Computed values

Calculations on SnGa5Ag in P4/mmm with DFT-r2SCAN yield an interband ε2 (0.5 eV) of 96, an interband ε2 (0.75 eV) of 85, an interband ε2 (1 eV) of 76, an interband ε2 (1.25 eV) of 63, an interband ε2 (1.5 eV) of 39 and an interband ε2 (2 eV) of 21.